Simulation summary

According to r2SCAN+rVV10, C10H18Cl4CuN4 in P-1, #2 has a Vzz at the Cu nucleus of -14.7 ×10²¹ V/m², a copper electric field gradient (EFG) asymmetry parameter of 0.25, a Cu quadrupolar coupling constant CQ (absolute value) of 78.3 MHz and a highest Cu NQR frequency of 39.6 MHz.
At the r2SCAN+rVV10 level, Zr-ended aluminium diboride-structured ZrB2(0001) covered by Pb(111) shows a reversible work per unit area to separate the interface into two free surfaces of 2.59 J m-2, an adhesion energy Wad (capped at twice the metal's surface energy) of 0.93 J m-2, a wetting angle of 0 degrees and an interface distance d_int of 2.61 Å.
At the r²SCAN level, parafransoletite (Ca3Be2(HPO4)2(PO4)2·4H2O) shows an electron density-of-states effective mass of 0.52 m0, a conduction-band effective DOS at 300 K of 9.3e+18 cm⁻³, a splitting between the lowest and second-lowest conduction bands of 1.47 eV, a hole eff. mass of 23 m0, a valence-band density-of-states effective mass of 16 m0 and an effective DOS Nv (T = 300 K) of 1.6e+21 cm⁻³.
At the r2SCAN + spin-orbit coupling level, ThRu4P12 in Im-3, #204 (remark: The undoped crystal's own electrons and holes change the coefficient by 10 μV/K or more up to 10¹⁸ per cm³ at 300 K, up to 10¹⁹ at 600 K and up to 10²⁰ at 900 K, and the second set's often at heavier doping and lower temperature too. Those values hang on the gap, and on giving electrons and holes the same relaxation time. r2SCAN usually makes a gap too narrow. HSE06 gives these bands a gap of 0.37 eV) shows an intrinsic thermopower at 300 K with a scattering rate proportional to the density of states of 309 μV/K, an intrinsic thermopower at 600 K with a scattering rate proportional to the density of states of 160 μV/K and an intrinsic thermopower at 900 K with a scattering rate proportional to the density of states of 118 μV/K.
According to PBEsol, Hf6ZrN7 in C2/m, #12 has a density of states within about 0.4 eV of the Fermi energy of 0.306 states/eV per atom.
According to r²SCAN, Hg2S2O7 in C2, #5 has a ρ of 4.26 g cm⁻³ and an energy of cohesion of 3.51 eV atom⁻¹.
According to r²SCAN, ordered Ni3Ge0.25Si0.75 in P4/mmm, #123 has an average QTAIM charge of Ni of -0.13 e, an average QTAIM charge of Ge of 0.23 e and an average QTAIM charge of Si of 0.46 e.
According to Boltzmann equation in r2SCAN, Ho3ScO6 in R-3, #148 has a proportion of κL due to wave-like phonon tunnelling at 300 K (Boltzmann equation, r2SCAN) of 2.97 %, a κL,max/κL,min at 300 K (r2SCAN, BTE) of 1.14, a smallest eigenvalue of the κL tensor at 300 K (r2SCAN-BTE) of 11.36 W m-1 K-1, a mean phonon Γ/ω at 300 K (r2SCAN BTE) of 1.45 % and a r²SCAN-calculated mean κph at 300 K of 12.4 W m-1 K-1.
At the r2SCAN+rVV10 level, HgInGaTe4 in I-4, #82 shows an electron effective mass in the ab plane of 0.11 m0 and an electron m* (∥ c) of 0.17 m0.
According to r2SCAN+rVV10, NaAsSe3 in P21, #4 has a first-neighbor distance r(Se–Se) of 2.36 Å, a nearest-neighbour As–Se distance of 2.44 Å and a nearest-neighbour Na–Se distance of 2.84 Å.
At the r²SCAN level, AgZn4Ga4 in I4/mmm, #139 shows a formation energy from the elements of 0.1 eV atom⁻¹.
At the r²SCAN level, the (110) surface of ErCu4Al8 in I4/mmm (ending in half a plane of ErCu2 over 2 Al) shows a work function Φ of 3.7 eV.